According to LAK, Ba2SH2 in I4/mmm has an electron band mass of 0.58 mₑ. At the r2SCAN+rVV10 level, CsCdNpTe3 in Cmcm shows an electron band mass of 2.60 mₑ. According to HSE06, GaAlNP in Pmc21 has an electron band mass of 0.27 mₑ. At the r2SCAN level, CaPbMo2O8 in P-3m1 shows an electron band mass of 1.70 mₑ. At the r2SCAN level, Na3AsOS3 in Cmc21 shows an electron band mass of 0.56 mₑ. At the rVV10 level, C12H10I2CdN2O4 in P-1 (remark: doubtful) shows an electron band mass of 4.23 mₑ. According to HSE06, NaTaF6 in P42/mcm (shear strain of +4.5% between the [001] and [110] directions) (remark: doubtful) has an electron band mass of 6.55 mₑ. At the r2SCAN+U level, SrBi4Fe5O15 in P1 shows an electron band mass of 1.70 mₑ. According to r2SCAN+rVV10, NH4F in P-43m has an electron band mass of 0.49 mₑ. At the r2SCAN+rVV10 level, CsLiHfSe3 in Cmcm shows an electron band mass of 0.54 mₑ. According to r2SCAN+rVV10, Cs3Tb2YTe6 in C2/m has an electron band mass of 0.46 mₑ. According to rVV10, CH4 in I-43m (0.5 GPa) has an electron band mass of 0.64 mₑ.